Calculated properties

According to r2SCAN meta-GGA, CeCoCd [Cmcm] has a perceptual lightness L* of 82, an a* of 1, a CIELAB yellow-blue coordinate b* of 0.00 and a CIELAB chroma of 1.

According to HSE06 hybrid DFT, a Bi vacancy defect in Ba2MgBiSb [#36] has a double donor level (+2/+1) above Ev of 0.27 eV, a double donor level (+2/+1) below Ec of 0.93 eV, a donor level (+1/0) above Ev of 0.98 eV and a donor level (+1/0) below Ec of 0.21 eV.